AuAsTe (space group Pca2₁, No. 29), conduction electrons
functional: HSE06 + spin-orbit coupling
S (600 K, doping 1e+18 cm⁻³): -515 uV/K
S (600 K, doping 1e+19 cm⁻³): -323 uV/K
S (600 K, doping 1e+20 cm⁻³): -155 uV/K
S (600 K, doping 1e+21 cm⁻³): -79 uV/K

Hf2SeS3 (space group P-3m1), electrons
functional: r²SCAN + spin-orbit coupling
remark: The undoped crystal's own electrons and holes change the coefficient by 10 μV/K or more up to 10¹⁸ per cm³ at 900 K, and the second set's often at heavier doping and lower temperature too. Those values hang on the gap, and on giving electrons and holes the same relaxation time. r2SCAN usually makes a gap too narrow. HSE06 gives these bands a gap of 1.44 eV
S (600 K, doping 1e+18 cm⁻³): -576 uV/K
S (600 K, doping 1e+19 cm⁻³): -381 uV/K
S (600 K, doping 1e+20 cm⁻³): -218 uV/K
S (600 K, doping 1e+21 cm⁻³): -132 uV/K

CaCuScTe₂Se (space group Cmcm, No. 63), conduction electrons
functional: r²SCAN + spin-orbit coupling
remark: The undoped crystal's own electrons and holes change the coefficient by 10 μV/K or more up to 10¹⁸ per cm³ at 600 K and up to 10¹⁹ at 900 K, and the second set's often at heavier doping and lower temperature too. Those values, of which some even have their sign reversed, hang on the gap, and on giving electrons and holes the same relaxation time. r2SCAN usually makes a gap too narrow. HSE06 gives these bands a gap of 0.84 eV
S (600 K, doping 1e+18 cm⁻³): -284 uV/K
S (600 K, doping 1e+19 cm⁻³): -347 uV/K
S (600 K, doping 1e+20 cm⁻³): -174 uV/K
S (600 K, doping 1e+21 cm⁻³): -67 uV/K

α-Li₃BN₂, conduction electrons
functional: HSE06 + spin-orbit coupling
S (600 K, doping 1e+18 cm⁻³): -637 uV/K
S (600 K, doping 1e+19 cm⁻³): -439 uV/K
S (600 K, doping 1e+20 cm⁻³): -246 uV/K
S (600 K, doping 1e+21 cm⁻³): -87 uV/K

Ge₂As₂Te₅ (space group P3̄m1, No. 164), p-type transport
functional: HSE06 + spin-orbit coupling
S (600 K, doping 1e+18 cm⁻³): 126 uV/K
S (600 K, doping 1e+19 cm⁻³): 394 uV/K
S (600 K, doping 1e+20 cm⁻³): 241 uV/K
S (600 K, doping 1e+21 cm⁻³): 73 uV/K

RbVO2(IO3)2 (space group P-1), electrons
functional: HSE06 + spin-orbit coupling
remark: The electrons are so heavy that they may hop rather than move in bands, which the calculation assumes
S (600 K, doping 1e+18 cm⁻³): -759 uV/K
S (600 K, doping 1e+19 cm⁻³): -561 uV/K
S (600 K, doping 1e+20 cm⁻³): -362 uV/K
S (600 K, doping 1e+21 cm⁻³): -162 uV/K

Sn₂B₂O₅ (space group P1, No. 1), conduction electrons
functional: HSE06 + spin-orbit coupling
S (600 K, doping 1e+18 cm⁻³): -630 uV/K
S (600 K, doping 1e+19 cm⁻³): -433 uV/K
S (600 K, doping 1e+20 cm⁻³): -241 uV/K
S (600 K, doping 1e+21 cm⁻³): -84 uV/K

Cu₂InAlSe₄ (space group I4̄2m, No. 121), p-type transport
functional: r²SCAN + spin-orbit coupling
remark: The undoped crystal's own electrons and holes change the coefficient by 10 μV/K or more up to 10¹⁹ per cm³ at 600 K and up to 10¹⁹ at 900 K, and the second set's often at heavier doping and lower temperature too. Those values, of which some even have their sign reversed, hang on the gap, and on giving electrons and holes the same relaxation time. r2SCAN usually makes a gap too narrow. HSE06 gives these bands a gap of 1.14 eV
S (600 K, doping 1e+18 cm⁻³): 163 uV/K
S (600 K, doping 1e+19 cm⁻³): 467 uV/K
S (600 K, doping 1e+20 cm⁻³): 289 uV/K
S (600 K, doping 1e+21 cm⁻³): 135 uV/K